First-principles data

CdI2Cl8 in #15 by r2SCAN+rVV10 → volume 29.4 Å³/atom
SrAlF5 in #14 by hybrid DFT (HSE06) → theoretical least direct gap 9.83 eV, theoretical band gap with spin-orbit coupling 9.82 eV
WAu5 in #189 by EAM (force field) → bulk modulus 162 GPa
ZnSnSb0.75P1.25 in #122, randomly substituted solid solution by r2SCAN+rVV10 → mean nearest neighbour distances (Zn–Sb) 2.61 Å, mean nearest neighbour distances (Zn–P) 2.39 Å, mean nearest neighbour distances (Sn–Sb) 2.77 Å, mean nearest neighbour distances (Sn–P) 2.55 Å